Computed values

r²SCAN gives VTaN (No. 129) a volume of the conventional unit cell (6 atoms) of 69.18 Å³.
r²SCAN predicts that Al₅P₂AsSb₂ (No. 8) has a unit-cell volume (40 atoms) of 968.5 Å³.
r2SCAN+U+rVV10 gives Mn₂Tl₃NaBr₉ (No. 164) a unit-cell volume (15 atoms) of 443.2 Å³ and a volume per atom of 29.55 Å³.
r²SCAN predicts that barium gallate (No. 88) has a volume of the unit cell (28 atoms) of 391.9 Å³.
r2SCAN+rVV10 gives Rb3Sc3US8 (R-3m) a unit cell volume (hexagonal axes, Z = 3) of 1176 Å³.
r²SCAN gives Rh₄Sc₄Y₃ (No. 71) a conventional cell volume of 470.8 Å³ and a number of atoms in the cell of 22.
r²SCAN predicts that Ta₂Hf₄K₃N₉ (No. 12) has a unit cell volume (Z = 2) of 482.4 Å³.
PBEsol gives Al₄CuIr (No. 97) a conventional cell volume of 179.9 Å³, a number of formula units Z of 2 and a volume per atom of 14.99 Å³.
r²SCAN predicts that MoGeO₄ (No. 109) has a conventional cell volume (Z = 4) of 249.4 Å³.
r²SCAN gives In₅Mg₂Sc (No. 139) a cell volume (16 atoms) of 372.6 Å³ and a volume per atom of 23.29 Å³.
LDA predicts that In₄GeSb₂Te (No. 121) has a volume of the conventional unit cell of 522.9 Å³, a number of atoms in the cell of 16 and a volume per atom of 32.68 Å³.
PBEsol predicts that diamond cubic silicon (No. 227) has a conventional cell volume (8 atoms) of 160.4 Å³ and a volume per atom of 20.05 Å³.
r2SCAN+U+rVV10 gives Ti2Br3Cl3 (Pm) a unit cell volume (8 atoms) of 215.2 Å³.
PET-OMat-S (machine-learned potential) predicts that Cr2FeCoO6 (R3) has a unit cell volume (hexagonal axes, Z = 3) of 297.9 Å³.
r2SCAN+rVV10 predicts that MoNbSe₂Te₂ (No. 156) has a cell volume (6 atoms) of 145.0 Å³ and a volume per atom of 24.16 Å³.
r²SCAN gives CuRhLa₂B₂N₂ (No. 115) a unit cell volume of 110.1 Å³ and a number of formula units Z of 1.
r2SCAN+rVV10 gives delafossite silver indium oxide (No. 166) a unit cell volume (hexagonal axes) of 174.9 Å³ and a number of formula units Z of 3.
EAM (force field) gives hcp copper a unit cell volume of 23.56 Å³ and a number of atoms in the cell of 2.
r2SCAN+rVV10 predicts that HgCuTlTe₂ (No. 62) has a unit cell volume of 573.6 Å³ and a number of atoms in the cell of 20.
r²SCAN gives lanthanum tungsten nitride (No. 161) a unit cell volume (hexagonal axes) of 389.1 Å³ and a number of atoms in the cell of 30.
revPBE gives VNb₂TaN₄ (No. 160) a unit cell volume (hexagonal axes) of 251.5 Å³, a number of atoms in the cell of 24 and a volume per atom of 10.48 Å³.
PBEsol+U predicts that ZnMg₂S₃ (No. 193) has a unit cell volume of 218.9 Å³ and a number of atoms in the cell of 12.
PET-OMat-S (machine-learned potential) predicts that Hf3AuGa3 (C2/m) has a volume of the conventional unit cell (Z = 4) of 521.8 Å³.
MACE-MPA-0+D3(BJ) (machine-learned potential) predicts that Pt₃Mg₂O₈ (No. 166) has a cell volume (hexagonal axes, 39 atoms) of 456.8 Å³.
r²SCAN predicts that Nb7B4C4 (Immm) has a conventional cell volume of 327.9 Å³ and a number of formula units Z of 2.
CHGNet 0.3.0 (machine-learned potential) gives kesterite SnCu₂MgS₄ a unit cell volume (Z = 2) of 335.4 Å³.
r2SCAN0 predicts that Mg₂CsCl₅ (No. 5) has a unit cell volume of 514.2 Å³ and a number of atoms in the cell of 16.
PBEsol gives Ti₂YN₃ (No. 139) a cell volume V (Z = 2) of 132.2 Å³ and a volume per atom of 11.02 Å³.
PBEsol gives Zn₅SSe₂Te₂ (No. 160) a volume of the conventional unit cell (hexagonal axes) of 716.3 Å³ and a number of formula units Z of 3.
HSE06 gives Pt₃YP (No. 99) a unit cell volume (5 atoms) of 86.05 Å³ and a volume per atom of 17.21 Å³.
r²SCAN predicts that PbHgNa₂ (No. 63) has a conventional cell volume (Z = 4) of 460.3 Å³.
r2SCAN+rVV10 gives HfCe₂K₃Se₆ (No. 12) a unit cell volume (Z = 2) of 693.8 Å³.